DFT results

Formula  Space group  Theory  Conventional cell volume (Z = 2) [Å³]
Sc3Ti3FeBiSb  P-62m, no. 189  SevenNet-0 (machine-learned potential)  362.4